{"compound": "PbSb", "space_group": "Fm-3m", "method": "WC", "conventional cell volume (Z = 4) [Å³]": 245.8, "volume per atom [Å³]": 30.72}
{"compound": "Ta4N", "space_group": "P21/c", "method": "DFT-r2SCAN", "unit cell volume (20 atoms) [Å³]": 310.6, "volume per atom [Å³]": 15.53}
{"compound": "CaMgGe", "space_group": "Pnma", "method": "r2SCAN+rVV10", "volume of the unit cell [Å³]": 274.8, "number of atoms in the cell": 12}
{"compound": "FeSb3O7", "space_group": "P21", "method": "DFT-r2SCAN", "volume of the unit cell [Å³]": 289.3, "number of formula units Z": 2, "volume per atom [Å³]": 13.15}
{"compound": "K2AsBr5", "space_group": "I4mm", "method": "HSEsol", "unit cell volume [Å³]": 540.2, "number of atoms in the cell": 16}
{"compound": "NbMo2Te6", "space_group": "P-6m2", "method": "vdW-DF3-opt1", "unit cell volume (Z = 1) [Å³]": 239.0}
{"compound": "AuSbTeO6", "space_group": "C2", "method": "DFT-r2SCAN", "volume of the unit cell [Å³]": 272.7, "number of atoms in the cell": 18, "volume per atom [Å³]": 15.15}
{"compound": "FePd", "space_group": "P63/mmc", "method": "PET-OMat-S (machine-learned potential)", "unit cell volume (Z = 2) [Å³]": 55.45, "volume per atom [Å³]": 13.86}
{"compound": "Nb2WCN2", "space_group": "P3m1", "method": "SevenNet-0 (machine-learned potential)", "unit cell volume (6 atoms) [Å³]": 66.73, "volume per atom [Å³]": 11.12}
{"compound": "CaGe2Cl4", "space_group": "R-3m", "method": "HSEsol", "cell volume (hexagonal axes) [Å³]": 635.0, "number of atoms in the cell": 21}
{"compound": "half-Heusler HfPdSn", "space_group": "F-43m", "method": "vdW-DF3-opt2", "volume of the unit cell (12 atoms) [Å³]": 251.5}
{"compound": "PdIr2Si3", "space_group": "P4mm", "method": "DFT (LDA)", "unit cell volume [Å³]": 163.6, "number of formula units Z": 2}
{"compound": "ZnS", "space_group": "P3m1", "method": "DFT-r2SCAN", "unit cell volume (16 atoms) [Å³]": 313.2}
{"compound": "Ba2CN2I2", "space_group": "C2/m", "method": "DFT-r2SCAN", "volume of the unit cell [Å³]": 422.3, "number of formula units Z": 2, "volume per atom [Å³]": 30.16}
{"compound": "Ca2Ag2SiO5", "space_group": "P-1", "method": "DFT-r2SCAN", "unit cell volume [Å³]": 311.0, "number of atoms in the cell": 20, "volume per atom [Å³]": 15.55}
{"compound": "Ca2PtInN", "space_group": "P4/mmm", "method": "mBEEF", "unit cell volume [Å³]": 104.4, "number of formula units Z": 1}
{"compound": "KBC", "space_group": "P63/mmc", "method": "SG4", "unit cell volume [Å³]": 67.93, "number of formula units Z": 2, "volume per atom [Å³]": 11.32}
{"compound": "Ni3Si", "space_group": "Pm-3m", "method": "CHGNet 0.3.0 (machine-learned potential)", "volume of the unit cell [Å³]": 42.74, "number of formula units Z": 1}
{"compound": "Ba3Ca2Ge3", "space_group": "I-42m", "method": "DFT-r2SCAN", "unit-cell volume [Å³]": 1080, "number of atoms in the cell": 32}
{"compound": "BaHfSe3", "space_group": "I4/mcm", "method": "PET-MAD-S 1.6 (machine-learned potential)", "unit-cell volume (Z = 4) [Å³]": 558.5}
{"compound": "Ti5Ge", "space_group": "P-62m", "method": "DFT-r2SCAN", "cell volume (6 atoms) [Å³]": 99.18}
{"compound": "Y2GeBrCl", "space_group": "C2/m", "method": "rVV10", "cell volume [Å³]": 559.3, "number of atoms in the cell": 20, "volume per atom [Å³]": 27.96}
{"compound": "TlSrCl3", "space_group": "Pnma", "method": "r2SCAN+rVV10", "conventional cell volume [Å³]": 623.2, "number of atoms in the cell": 20, "volume per atom [Å³]": 31.16}
{"compound": "ordered Ga0.75Al0.25Sb0.5As0.5", "space_group": "Amm2", "method": "DFT-r2SCAN", "unit-cell volume (16 atoms) [Å³]": 413.0}